First-principles data

α-KGdW2O8 (at 300 kelvin) was studied in r²SCAN, where its median mean free path of heat carriers equals 12 nm, its median phonon group velocity (heat-carrying modes) equals 2.2 km s⁻¹ and its median lifetime of the phonons responsible for heat conduction equals 5.9 ps. Within r²SCAN, perovskite YGaO3 (No. 62) (at 600 kelvin) is found to have a median mean free path of heat carriers of 17 nm, a median phonon group velocity (heat-carrying modes) of 3.5 km s⁻¹ and a median lifetime of the phonons responsible for heat conduction of 3.9 ps. Within r²SCAN+U, MnUO4 (No. 74) (at 600 kelvin) is found to have a median mean free path of heat carriers of 7.1 nm, a median phonon group velocity (heat-carrying modes) of 2.6 km s⁻¹ and a median lifetime of the phonons responsible for heat conduction of 2.7 ps. Sr2PbF6 (No. 71) (at 300 kelvin) was studied in r²SCAN, where its median mean free path of heat carriers equals 27 nm, its median phonon group velocity (heat-carrying modes) equals 2.2 km s⁻¹ and its median lifetime of the phonons responsible for heat conduction equals 10 ps. Mg2FeH6 (Fm-3m) (at 300 K) was studied in r²SCAN, where its median mean free path of heat carriers equals 12 nm, its median phonon group velocity (heat-carrying modes) equals 4.3 km s⁻¹ and its median lifetime of the phonons responsible for heat conduction equals 2.6 ps. HoNiSb (F-43m) (at 300 K) was studied in r²SCAN, where its median mean free path of heat carriers equals 33 nm, its median phonon group velocity (heat-carrying modes) equals 2.4 km s⁻¹ and its median lifetime of the phonons responsible for heat conduction equals 16 ps. pyroxene-type FeGeO3 (at 600 kelvin) was studied in r²SCAN+U, where its median mean free path of heat carriers equals 20 nm, its median phonon group velocity (heat-carrying modes) equals 3.1 km s⁻¹ and its median lifetime of the phonons responsible for heat conduction equals 5.5 ps. rhombohedral EuOF (at 300 kelvin) was studied in r²SCAN, where its median mean free path of heat carriers equals 31 nm, its median phonon group velocity (heat-carrying modes) equals 2.7 km s⁻¹ and its median lifetime of the phonons responsible for heat conduction equals 9.8 ps. CeMo6S8 (R-3) (at 300 K) was studied in r²SCAN, where its median mean free path of heat carriers equals 40 nm, its median phonon group velocity (heat-carrying modes) equals 2.7 km s⁻¹ and its median lifetime of the phonons responsible for heat conduction equals 16 ps. Within r²SCAN+rVV10, W3MoSe8 (P-6m2) (at 600 K) is found to have a median mean free path of heat carriers of 64 nm, a median phonon group velocity (heat-carrying modes) of 2.6 km s⁻¹ and a median lifetime of the phonons responsible for heat conduction of 22 ps. Within r²SCAN+U, MnGe2F6 (P21/c) (at 300 K) is found to have a median mean free path of heat carriers of 6.0 nm, a median phonon group velocity (heat-carrying modes) of 1.7 km s⁻¹ and a median lifetime of the phonons responsible for heat conduction of 3.4 ps. AlCl3 (No. 12) (at 300 kelvin) was studied in r²SCAN+rVV10, where its median mean free path of heat carriers equals 29 nm, its median phonon group velocity (heat-carrying modes) equals 2.9 km s⁻¹ and its median lifetime of the phonons responsible for heat conduction equals 8.9 ps. Within r²SCAN+rVV10, CsNdCdTe3 (No. 63) (at 300 kelvin) is found to have a median mean free path of heat carriers of 14 nm, a median phonon group velocity (heat-carrying modes) of 1.3 km s⁻¹ and a median lifetime of the phonons responsible for heat conduction of 11 ps. Within r²SCAN+rVV10, AgZnInTe3 (No. 8) (at 300 kelvin) is found to have a median mean free path of heat carriers of 61 nm, a median phonon group velocity (heat-carrying modes) of 1.6 km s⁻¹ and a median lifetime of the phonons responsible for heat conduction of 33 ps. RbPt(SO4)2 (No. 2) (at 600 kelvin) was studied in r²SCAN, where its median mean free path of heat carriers equals 2.4 nm, its median phonon group velocity (heat-carrying modes) equals 1.7 km s⁻¹ and its median lifetime of the phonons responsible for heat conduction equals 1.5 ps. Within r²SCAN, BaBiRuO6 (No. 149) (at 600 kelvin) is found to have a median mean free path of heat carriers of 9.5 nm, a median phonon group velocity (heat-carrying modes) of 2.1 km s⁻¹ and a median lifetime of the phonons responsible for heat conduction of 4.8 ps. Ba3Hf2O7 (No. 139) (at 300 kelvin) was studied in r²SCAN, where its median mean free path of heat carriers equals 17 nm, its median phonon group velocity (heat-carrying modes) equals 2.7 km s⁻¹ and its median lifetime of the phonons responsible for heat conduction equals 7.5 ps. ZnCrRhO4 (Imma) (at 600 K) was studied in r²SCAN+U, where its median mean free path of heat carriers equals 100 nm, its median phonon group velocity (heat-carrying modes) equals 3.4 km s⁻¹ and its median lifetime of the phonons responsible for heat conduction equals 24 ps. TaS3 (No. 12) (at 600 kelvin) was studied in r²SCAN+rVV10, where its median mean free path of heat carriers equals 22 nm, its median phonon group velocity (heat-carrying modes) equals 2.2 km s⁻¹ and its median lifetime of the phonons responsible for heat conduction equals 8.4 ps. Within r²SCAN, TiW7 (No. 229) (at 300 kelvin) is found to have a median mean free path of heat carriers of 160 nm, a median phonon group velocity (heat-carrying modes) of 2.7 km s⁻¹ and a median lifetime of the phonons responsible for heat conduction of 56 ps. Ca3ScRhO6 (R-3c) (at 300 K) was studied in r²SCAN, where its median mean free path of heat carriers equals 13 nm, its median phonon group velocity (heat-carrying modes) equals 3.6 km s⁻¹ and its median lifetime of the phonons responsible for heat conduction equals 3.3 ps. MgGaCrS4 (Imma) (at 600 K) was studied in r²SCAN, where its median mean free path of heat carriers equals 42 nm, its median phonon group velocity (heat-carrying modes) equals 3.5 km s⁻¹ and its median lifetime of the phonons responsible for heat conduction equals 9.9 ps. MnF2 (Pbcn) (at 300 K) was studied in r²SCAN+U, where its median mean free path of heat carriers equals 12 nm, its median phonon group velocity (heat-carrying modes) equals 2.3 km s⁻¹ and its median lifetime of the phonons responsible for heat conduction equals 4.6 ps. Within r²SCAN, Li2CuSb (No. 216) (at 300 kelvin) is found to have a median mean free path of heat carriers of 11 nm, a median phonon group velocity (heat-carrying modes) of 2.2 km s⁻¹ and a median lifetime of the phonons responsible for heat conduction of 5.6 ps.